Calculated properties

Calculations on GaAlN2 (space group Cm) with MACE-MPA-0 (machine-learned potential) yield a cell volume V of 268.4 Å³ and a number of formula units Z of 6.

Calculations on dizirconium carbide (Zr2C) (space group P-31m, #162) with DFT (PBEsol) yield a cell volume V of 148.7 Å³ and a number of formula units Z of 3.

Calculations on BeCd3S4 (space group I-42m, #121) with r2SCAN meta-GGA yield a cell volume V of 353.0 Å³ and a number of formula units Z of 2.

With rev-vdW-DF2, we obtain for CaAc2ZrTe6 (space group P21/c) a cell volume V of 686.6 Å³ and a number of atoms in the cell of 20.